HgSnS (P2₁/m) by r2SCAN+rVV10 -> unit cell volume (Z = 2) 164.2 Å³, volume per atom 27.36 Å³
cubic ZrN by PET-MAD-S 1.6 (machine-learned potential) -> unit cell volume (8 atoms) 97.33 Å³, volume per atom 12.17 Å³